{"formula": "triclinic C11H23Cl2NSi2Ti", "sg": "P-1", "xc": "r2SCAN+rVV10", "avg. Bader charge (N) [e]": -2.03, "avg. Bader charge (H) [e]": 0.04, "avg. Bader charge (Ti) [e]": 1.98, "avg. Bader charge (Si) [e]": 2.98, "avg. Bader charge (C) [e]": -0.51, "avg. Bader charge (Cl) [e]": -0.63}
{"formula": "Sn3C3Pb2", "sg": "R3m", "xc": "HSE06", "calculated energy gap [eV]": 0.00}